Al5Mg2 (space group C2/c) by r2SCAN => colour CIELAB (L*) 96, colour CIELAB (a*) 0.00, colour CIELAB (b*) 0.00, colour CIELAB (C*) 0.00
zinc blende CdS, interstitial H atom, Δμ at the growth limit of lowest defect ΔHf by r2SCAN with HSE06 band edges (remark: further charges may be stable) => formation energy with Fermi level at valence band top (charge +1) 0.16 eV, formation energy with Fermi level at valence band top (charge -1) 4.24 eV
Mo3S8Zr (space group P-6m2), substitutional In on the Mo site (site 2 of 2), 1/9 substitution by r2SCAN+D3(BJ) => lattice constant a 3.309 Å, lattice constant c 24.48 Å, mean distance from the doped site to its 6 nearest neighbours 2.629 Å, change in volume per atom 2.270 %
Cl6PbTlY (space group P-31c) by r2SCAN+rVV10 => nearest neighbours (Y–Cl) 2.64 Å, nearest neighbours (Pb–Cl) 2.89 Å, nearest neighbours (Tl–Cl) 3.16 Å
Al2O9Y4 (space group P21/c), substitutional N on the O site, Wyckoff position 4e at (0.43, 0.24, 0.62) by r2SCAN with HSE06 band edges => zero phonon line (electron capture at charge 0) 3.63 eV, relaxation energy (electron capture at charge 0) 1.36 eV, mean phonon energy (electron capture at charge 0) 64 meV, lower bound on the Huang Rhys factor (electron capture at charge 0) 21.2, emission peak if radiative (electron capture at charge 0) 2.26 eV
CuO7P2Pb (space group P21/c), calculated at 600 K by r2SCAN => frequency below which heat is carried in 100 nm grains (50%) 45 cm-1, frequency below which heat is carried in 100 nm grains (90%) 354 cm-1
Ga3IrLa3Sn2 (space group P-62m) by r2SCAN => absorption of a small sphere in water (400 to 700 nm) 11 μm²/μm³, absorption of a small sphere in water (700 to 1350 nm) 3.9 μm²/μm³
C24H38N8O8 (space group P-1) by r2SCAN+rVV10 => electron mass (at 2° from a) 5.3 m_e
Hf3O8Zr (space group I-42m) by r2SCAN => strongest infrared line 458 cm-1, strongest infrared line's intensity 6000 km/mol, total infrared intensity 13169 km/mol, highest polar longitudinal frequency 730 cm-1
Li5PaSe5 (space group C2/m) by r2SCAN => mean Bader basin volume (Li) 4.3 Å³, mean Bader basin volume (Pa) 19.4 Å³, mean Bader basin volume (Se) 41.2 Å³
KInW2O8 (space group P-3m1) by r2SCAN => highest zone-centre vibration of the computed cell 1018 cm⁻¹
GaRhTiW (space group Imm2) by HISS => computed band gap 0.00 eV
YCu4Si2 (space group Cmmm) by r2SCAN => phonon-limited resistivity at 300 K along the best direction 7.52 μΩ cm
Cs2F6MnNa (space group C2/m) by r2SCAN+U => mean phonon frequency (Cs) 66 cm-1, mean phonon frequency (Na) 209 cm-1, mean phonon frequency (Mn) 302 cm-1, mean phonon frequency (F) 247 cm-1
B2F2O3Sn (space group P31m), antisite F on the O sublattice, Δμ at the growth limit of lowest defect ΔHf by r2SCAN+rVV10 with HSE06 band edges (remark: further charges may be stable) => formation energy with Fermi level at valence band top (charge +1) -1.69 eV, formation energy with Fermi level at valence band top (charge 0) 2.48 eV, formation energy with Fermi level at valence band top (charge -1) 7.25 eV
F7LuZr (space group P21) by r2SCAN => field gradient Vzz (Lu) 10.5 ×10²¹ V/m², field gradient's asymmetry (Lu) 0.35, quadrupole coupling size (Lu) 890 MHz, highest NQR line (Lu) 188 MHz, field gradient Vzz (Zr) -2.39 ×10²¹ V/m², field gradient's asymmetry (Zr) 0.94
CuAg2NbS3Te (space group Cc) by PET-MAD-S 1.6 (machine-learned potential) => bulk modulus 25 GPa
BiGe2O8Zr (space group I-4m2) by r2SCAN => formation energy -2.06 eV/atom
Ba2Mg5Ag4 (space group Fmmm) by r2SCAN => permittivity at 633 nm (ε1) -12, permittivity at 633 nm (ε2) 12
Ta6Nb5W (space group Immm) by r2SCAN => width of hyperbolic range 0.00 eV, mean interband ε2 from 800 to 2500 nm 13
Sr4HfN4 (space group P-1) by r2SCAN => electron mass (at 29° from the normal to the ac plane) 0.32 m_e, electron mass (at 24° from [10−1]) 0.40 m_e, electron mass (at 5° from [111]) 0.48 m_e
GeN4SiZn2 (space group I-42m), conduction electrons by HSE06 + spin-orbit coupling => Seebeck coefficient at 600 K (doping 1e+18 per cm³) -422 μV/K, Seebeck coefficient at 600 K (doping 1e+19 per cm³) -230 μV/K, Seebeck coefficient at 600 K (doping 1e+20 per cm³) -80 μV/K
Ge4Li4Nd3 (space group Immm) by r2SCAN => electrons per atom (filled shells, Nd 5d) 2.2, band centre from the Fermi level (filled shells, Nd 5d) -1.71 eV, electrons per atom (filled shells, Ge 4s) 1.4, band centre from the Fermi level (filled shells, Ge 4s) -7.78 eV, electrons per atom (filled shells, Ge 4p) 3.3, band centre from the Fermi level (filled shells, Ge 4p) -1.56 eV
Ga2O7Sr4 (space group P21/c) by r2SCAN => elastic constant (C44) 30.1 GPa, elastic constant (C55) 46.0 GPa, elastic constant (C66) 51.0 GPa, elastic constant (C15) -1.8 GPa, elastic constant (C25) -4.1 GPa, elastic constant (C35) -7.4 GPa